DFT results

HSE06 predicts that TlIn4IBr4 in Imm2 has a volume of the unit cell of 779.6 Å³ and a number of formula units Z of 2. PBEsol predicts that Hf5 Te4 in I4/m has a volume of the unit cell (Z = 2) of 421.4 Å³. r2SCAN+rVV10 predicts that C₁₂H₁₃NO₆ in P1̄ has a volume of the conventional unit cell of 565.1 Å³, a number of formula units Z of 2 and a volume per atom of 8.830 Å³. r2SCAN gives Ag1 Li1 Ni2 Sc4 in R3̄m a unit-cell volume (hexagonal axes, 24 atoms) of 419.4 Å³ and a volume per atom of 17.47 Å³.